Calculated properties

crystal  space group  theory  formation energy [eV per atom]
Cd4Sb2Te  I4/mmm, no. 139  PBEsol  0.31
CaNi2P2O8  R-3, no. 148  r²SCAN+U  -2.37